Simulation summary

When FrYbCuS3 (space group Cmcm) is calculated with r2SCAN+rVV10, the cell volume V is 623.5 Å³, the number of formula units Z is 4 and the volume per atom is 25.98 Å³.
When KTlTe (space group Pnma) is calculated with r2SCAN+rVV10, the cell volume V (12 atoms) is 432.2 Å³ and the volume per atom is 36.02 Å³.
We ran PET-MAD-S 1.6+D3(BJ) (machine-learned potential) on YSc2InN4 (space group I-4m2) and found that its cell volume V is 198.7 Å³, its number of formula units Z is 2 and its volume per atom is 12.42 Å³.
We ran PBEsol on titanium dioxide-II (space group Pbcn) and found that its cell volume V is 122.0 Å³ and its number of formula units Z is 4.
When tetragonal BaNi2As2 (space group I4/mmm) is calculated with r2SCAN, the cell volume V (10 atoms) is 201.0 Å³ and the volume per atom is 20.10 Å³.
When ordered Hg0.5Cd0.5S0.75Te0.25 (space group P4mm) is calculated with r2SCAN, the cell volume V (8 atoms) is 192.6 Å³ and the volume per atom is 24.08 Å³.
We ran PBEsol on NiAs-type beryllium telluride and found that its cell volume V is 74.80 Å³ and its number of atoms in the cell is 4.
When In5N3P2 (space group R3m) is calculated with r2SCAN+D3(BJ)-ATM, the cell volume V (hexagonal axes) is 572.7 Å³ and the number of formula units Z is 3.
When SrAu2Al2 (space group P4/nmm) is calculated with WC, the cell volume V (10 atoms) is 210.3 Å³.
We ran r2SCAN on Ba2LaO3 (space group C2/m) and found that its cell volume V is 234.4 Å³ and its number of formula units Z is 2.
When Ta2Al (space group I41/amd) is calculated with r2SCAN, the cell volume V (24 atoms) is 410.9 Å³.
When AgGeSiP3 (space group P1) is calculated with r2SCAN, the cell volume V (Z = 1) is 120.6 Å³.
We ran r2SCAN+rVV10 on Ag2CdSnSe2S2 (space group Pc) and found that its cell volume V (16 atoms) is 413.3 Å³.
When Li2BaAsP (space group I4mm) is calculated with PBEsol, the cell volume V (10 atoms) is 202.8 Å³ and the volume per atom is 20.28 Å³.
When Tl2MnCoI6 (space group P-3m1) is calculated with PBE, the cell volume V (Z = 1) is 373.6 Å³.
We ran r2SCAN on Hf2Co2Ni (space group Immm) and found that its cell volume V is 147.0 Å³ and its number of atoms in the cell is 10.